First-principles data

| Formula | Space group | Method | Line resistivity at 8 nm linewidth and 300 K (square cross-section, r2SCAN) [μΩ-cm] |
|---|---|---|---|
| K$_{3}$Au$_{2}$ | P4$_{2}$/mnm | DFT (r2SCAN) | 37.4 |